Calculated properties

- amorphous Ta-Nb-Si-O (cation ratio Ta:Nb:Si = 54:36:10): r2SCAN+rVV10 (remark: a learned potential made the glass) phonon entropy S_ph (T = 300 K) 2.36 k_B per atom, ZPE 74.7 meV atom⁻¹
- orthorhombic CHf3Ni (Cmcm): PBEsol+DMFT linear specific heat coefficient γ 8.610 mJ/(mol K²)
- PdSeO4 (C2/c): DFT-PBEsol frequency of the lowest Γ-point optical mode (negative values denote imaginary frequencies) 94.94 1/cm, isotropically averaged linear thermal expansion coefficient (TEC) at 300 K 1.960 ppm/K, Grüneisen coefficient at a temperature of 300 K 0.053, C_p at 300 K 111.72 J/(mol K), entropy at 298.15 K 128.10 J/(mol K)
- tetragonal FeMgSc2 (P4/mmm): PBEsol+DMFT linear specific heat coefficient γ 5.048 mJ/(mol K²)
- tetragonal Ag2SrY (P4/mmm): DFT-r2SCAN E_hull 36 meV atom⁻¹, cohesive energy (E_coh) 3.18 eV per atom, DOS at the Fermi level 0.86 per eV per atom, unrenormalized Sommerfeld coefficient γ_0 8.12 mJ/(mol K²), mass density 6.12 g cm⁻³
- monoclinic CoMgO6Sr3 (C2/c): r2SCAN+U vibrational entropy S_vib at T = 50 K 11 J/(mol K), vibrational entropy S_vib at T = 100 K 51 J/(mol K), vibrational entropy S_vib at T = 200 K 144 J/(mol K), vibrational entropy S_vib at T = 298 K 226 J/(mol K), vibrational entropy S_vib at T = 600 K 396 J/(mol K), vibrational entropy S_vib at T = 1000 K 531 J/(mol K)
- orthorhombic IrNiZr2 (Amm2): PBEsol+DMFT linear specific heat coefficient γ 7.764 mJ/(mol K²)
- hexagonal HfNiSi (P6_3mc): DFT-r2SCAN E_hull 48 meV atom⁻¹, cohesive energy (E_coh) 6.09 eV per atom, DOS at the Fermi level 0.20 per eV per atom, unrenormalized Sommerfeld coefficient γ_0 1.41 mJ/(mol K²), mass density 9.91 g cm⁻³, ΔE_f with SOC -0.864 eV per atom
- monoclinic Hf5N6Y (C2/m): r2SCAN, harmonic phonon entropy at 298 K calculated with r2SCAN 269 J/(mol K), r2SCAN maximum zone-center phonon frequency without the nonanalytic correction 546 1/cm, r²SCAN minimum phonon frequency (negative if imaginary, otherwise set to 0) 0 1/cm, softest optical mode frequency at the Γ point (r2SCAN, negative for an unstable mode) 99 1/cm, r²SCAN mean phonon frequency 315 1/cm, r2SCAN-calculated energy of zero-point motion 58.5 meV atom⁻¹
- trigonal S3Se7Sn3V2 (P3m1): PBEsol+DMFT linear specific heat coefficient γ 115.52 mJ/(mol K²)
- ScMgB (P-3m1): DFT-r2SCAN E_hull 21 meV atom⁻¹, cohesive energy (E_coh) 4.42 eV per atom, DOS at the Fermi level 0.66 per eV per atom, unrenormalized Sommerfeld coefficient γ_0 4.65 mJ/(mol K²), mass density 2.66 g cm⁻³
- triclinic AcAg2F8Hg (P-1): DFT-r2SCAN E_hull 79 meV atom⁻¹, cohesive energy (E_coh) 3.78 eV per atom, DOS at the Fermi level 0.65 per eV per atom, unrenormalized Sommerfeld coefficient γ_0 18.2 mJ/(mol K²), mass density 7.05 g cm⁻³, ΔE_f with SOC -2.373 eV per atom
- CaB2GeO6 (R-3): DFT-r2SCAN frequency of the lowest Γ-point optical mode (negative values denote imaginary frequencies) 189.7 1/cm, isotropically averaged linear thermal expansion coefficient (TEC) at 300 K 5.499 ppm/K, Grüneisen coefficient at a temperature of 300 K 0.878, C_p at 300 K 153.1 J/(mol K), entropy at 298.15 K 130.8 J/(mol K)
- monoclinic AuBa5Rh (C2/c): DFT-r2SCAN E_hull 70 meV atom⁻¹, cohesive energy (E_coh) 3.03 eV per atom, DOS at the Fermi level 0.53 per eV per atom, unrenormalized Sommerfeld coefficient γ_0 8.82 mJ/(mol K²), mass density 4.78 g cm⁻³, ΔE_f with SOC -0.301 eV per atom
- hexagonal Ni2Sn3(0001) surface (P6_3/mmc), d_slab = 6.2 Å: PBEsol+DMFT linear specific heat coefficient γ 6.840 mJ/(mol K²)
- monoclinic MgSe5Si2 (C2/m): PET-MAD, harmonic, on a structure that the potential relaxed and DFT didn't first phononic band gap edge ratio from a machine-learned interatomic potential (upper/lower, 1 when there is no gap) 1.15, zero-point energy from a machine-learned potential 38.0 meV atom⁻¹, vibrational entropy at 298 K from a machine-learning potential 265.6 J/(mol K)